Computed values

We ran PBEsol on Ta₅NbS₆ (P3̄1m) and found that its E_form is -0.92 eV/atom.

When Mg2AlSbN4 (I-4) is calculated with r2SCAN+rVV10, the E_form is -0.85 eV/atom.

When Mg₆SnSiNF (F4̄3m) is calculated with PBEsol, the E_form is -0.70 eV/atom.

When LiV₄Ru₅ (P4/mmm) is calculated with r2SCAN, the E_form is -0.28 eV/atom.

When Y₃Sc₃Ga₂N₈ (R3m) is calculated with HSE06, the E_form is -1.40 eV/atom.

When La2PdPt4Ga3 (P-4m2) is calculated with r2SCAN, the E_form is -1.01 eV/atom.

When LuAuPd₄ (F4̄3m) is calculated with PBEsol, the E_form is -0.55 eV/atom.

When Ta₂WVS₈ (Pmm2) is calculated with SevenNet-l3i5 (machine-learned potential) (remark: doubtful: it includes the strain energy of another functional's geometry), the E_form is -0.93 eV/atom.